First-principles data

When Ba₂Br₆Ca (P6̄2m) is calculated with r2SCAN+rVV10, for one domain at 0 K, the absolute c-axis piezoelectric strain coefficient d_33 is 0.0 pC/N. We ran a symmetry test for piezoelectricity on tetragonal O₅PTa and found that its absolute c-axis piezoelectric strain coefficient d_33 is 0.0 pC/N, its maximum electromechanical coupling coefficient k_t² is 0.0 %, its highest longitudinal piezoelectric charge constant is 0.0 pC/N, its highest longitudinal piezoelectric stress constant is 0.00 C/m², its maximum e31,f is 0.00 C/m² and its highest longitudinal piezoelectric g constant is 0 mV m/N. When IO₃Rb (R3m) is calculated with r2SCAN, for one domain at 0 K, the absolute c-axis piezoelectric strain coefficient d_33 is 24.1 pC/N. We ran a symmetry test for piezoelectricity on Na4Mg5Se5Cl4 (I4/mmm) and found that its absolute c-axis piezoelectric strain coefficient d_33 is 0.0 pC/N, its maximum electromechanical coupling coefficient k_t² is 0.0 %, its highest longitudinal piezoelectric charge constant is 0.0 pC/N, its highest longitudinal piezoelectric stress constant is 0.00 C/m², its maximum e31,f is 0.00 C/m² and its highest longitudinal piezoelectric g constant is 0 mV m/N. We ran r2SCAN+rVV10, for one domain at 0 K on gamma-AgI and found that its absolute c-axis piezoelectric strain coefficient d_33 is 0.0 pC/N. We ran a symmetry test for piezoelectricity on Br₃GeLi (R3̄) and found that its absolute c-axis piezoelectric strain coefficient d_33 is 0.0 pC/N, its maximum electromechanical coupling coefficient k_t² is 0.0 %, its highest longitudinal piezoelectric charge constant is 0.0 pC/N, its highest longitudinal piezoelectric stress constant is 0.00 C/m², its maximum e31,f is 0.00 C/m² and its highest longitudinal piezoelectric g constant is 0 mV m/N. We ran r2SCAN, for one domain at 0 K on K2O2 (P-62m) and found that its absolute c-axis piezoelectric strain coefficient d_33 is 0.0 pC/N. We ran r2SCAN, for one domain at 0 K on AlGeNaO₄ (I4̄) and found that its absolute c-axis piezoelectric strain coefficient d_33 is 0.0 pC/N. When Ce₅O₁₃Sm₂ (R3m) is calculated with r2SCAN, for one domain at 0 K, the absolute c-axis piezoelectric strain coefficient d_33 is 1.3 pC/N. When γ-Ag₃IS is calculated with r2SCAN, for one domain at 0 K, the absolute c-axis piezoelectric strain coefficient d_33 is 6.7 pC/N.